First-principles data

SnO$_2$ in P4$_2$/nmc, no. 137 by PET-OMat-S (machine-learned potential) => conventional cell volume (6 atoms) 71.55 Å³, volume per atom 11.92 Å³
VRa$_{11}$O$_{13}$ in Pm, no. 6 by r2SCAN+U => conventional cell volume (Z = 1) 551.2 Å³, volume per atom 22.05 Å³
Zr5NbRu6 in Immm by r²SCAN => conventional cell volume 408.5 Å³, number of formula units Z 2
Rb2NaLiS2 in P-4m2 by r²SCAN => conventional cell volume (6 atoms) 155.1 Å³